## tetragonal platinum zinc silicide PtZn2Si (I-42d)
r2SCANh results
V/N: 17 Å³/atom

## tetragonal cadmium manganese indium sulfide CdMnIn4S8 (P-4)
r2SCAN+rVV10 results
V/N: 25 Å³/atom

## trigonal VSnS3Se (P3m1)
SCAN+rVV10 results
V/N: 21 Å³/atom

## trigonal AgScSeS (P3m1)
r2SCAN results
V/N: 22 Å³/atom

## Cu3TaSe2Te2 (Cmm2)
r2SCAN results
V/N: 25 Å³/atom

## triclinic Mg8Hg3GeS12 (P1)
r2SCANh results
V/N: 24 Å³/atom

## orthorhombic Pb3CGe2 (Imm2), P = 6 GPa
PBEsol results
V/N: 24 Å³/atom

## orthorhombic magnesium palladium arsenide Mg2Pd5As (Pbam)
r2SCAN results
V/N: 15 Å³/atom